DFT results

[r2SCAN] Y2Co3 [Immm]: largest spin moment within a sphere = 1.77 μB
[r²SCAN+U] SrMnF5 [C2/c]: largest spin moment within a sphere = 3.25 μB, mean spin splitting in the top 1 eV of filled states = 0.002 eV, mean spin splitting in the bottom 1 eV of empty states = 0.00 eV, best other order less best altermagnet = 0.0 meV per magnetic atom
[r2SCAN] tetragonal La3Mn2N6 [I4/mmm, No. 139]: largest spin moment within a sphere = 2.20 μB
[r2SCAN] FeIr [C2/m]: largest spin moment within a sphere = 3.12 μB
[r²SCAN+U+rVV10] tetragonal Cl12Cs4MnSb [P4/mmm, No. 123]: largest spin moment within a sphere = 3.77 μB
[r2SCAN] orthorhombic CeGaNi [Pnma, No. 62]: largest spin moment within a sphere = 0.74 μB, best other order less best altermagnet = -3.2 meV per magnetic atom
[r2SCAN] CaPb2IrO6 [P21/c]: largest spin moment within a sphere = 0.93 μB, mean spin splitting in the top 1 eV of filled states = 0.026 eV, mean spin splitting in the bottom 1 eV of empty states = 0.010 eV, best other order less best altermagnet = 14 meV per magnetic atom
[r2SCAN] NbFe2Ni9 [P4/mmm]: largest spin moment within a sphere = 3.27 μB